Calculated properties

| Formula | Space group | Theory | Remark | Result | lab value |
|---|---|---|---|---|---|
| Y27NiB53 | P-6m2 | r²SCAN | - | density 5.08 g/cm³; energy above competing phases 17 meV/atom; cohesive energy 6.09 eV/atom; states at Fermi level 0.31 per eV per atom | - |
| α-Ta2C | P-3m1 | r²SCAN | - | density 14.99 g/cm³; cohesive energy 8.54 eV/atom; states at Fermi level 0.21 per eV per atom | density 15.1 g/cm³ (298 K); Ta2C (hexagonal): cohesive energy 8.58 eV per atom (atomization energy from thermochemical data at 298 K) |
| Ag3CuTeS | P21/m | HSE06+D3 | - | density 7.96 g/cm³; energy above competing phases 39 meV/atom | - |
| Ca$_{8}$InN$_{4}$ | I4/m, no. 87 | r²SCAN | - | density 2.92 g/cm³ | - |
| Fe5Al3 | Cmmm | r²SCAN | elastically unstable | density 5.96 g/cm³ | - |
| a-Y$_{2}$O$_{3}$-SiO$_{2}$-ZrO$_{2}$ (molar ratio 33.3:38.7:28) | - | r2SCAN+rVV10 | a learned potential made the glass | density 4.56 g/cm³ | - |
| HP-LaPtSn | - | r²SCAN | - | density 10.48 g/cm³; energy above competing phases -69 meV/atom; cohesive energy 5.43 eV/atom; states at Fermi level 0.27 per eV per atom | - |
| V$_{8}$Be | I4/mmm, no. 139 | r²SCAN | - | density 5.99 g/cm³; cohesive energy 4.58 eV/atom; states at Fermi level 1.09 per eV per atom | - |
| Zr4AlIn | Pmma | r²SCAN | - | density 6.527 g/cm³; mean distance to the nearest neighbour 2.905 Å | - |
| Mg2MnTi3O8 | R3m | r²SCAN | - | density 4.07 g/cm³; energy above competing phases 33 meV/atom; cohesive energy 6.10 eV/atom; states at Fermi level 0.21 per eV per atom | - |
| W$_{78}$Mo$_{16}$La$_{6}$ amorphous alloy | - | r²SCAN | a learned potential made the glass | density 15.893 g/cm³; formation energy 0.459 eV/atom | - |
| a-Se$_{46}$Ge$_{28}$Ga$_{26}$ | - | r2SCAN+rVV10 | a learned potential made the glass | density 4.897 g/cm³; Young's modulus 45.626 GPa; mean coordination 3.323; mean bond length 2.471 Å; formation energy -0.324 eV/atom | - |
| HfSTe | R-3m | rev-vdW-DF2 | - | density 7.128 g/cm³; mean distance to the nearest neighbour 2.655 Å; lattice constant a 3.768 Å; lattice constant c 38.45 Å; mean distance from the Hf site to its 3 nearest neighbours 2.536 Å | - |
| Fe4Al4Si | P4/m | r²SCAN | - | density 5.17 g/cm³; cohesive energy 4.39 eV/atom; states at Fermi level 0.524 per eV per atom | - |
| SnO | Pmn2$_{1}$, no. 31 | r2SCAN+rVV10 | - | density 5.88 g/cm³; energy above competing phases 130 meV/atom; cohesive energy 4.49 eV/atom | SnO (tP4, P4/nmm): density 6.45 g/cm³; SnO (tetragonal, P4/nmm): cohesive energy 4.3188 eV per atom (0 K) |
| FeAlSi | I4mm, no. 107 | r²SCAN | - | density 5.08 g/cm³; energy above competing phases 39 meV/atom; cohesive energy 4.54 eV/atom; states at Fermi level 0.18 per eV per atom | - |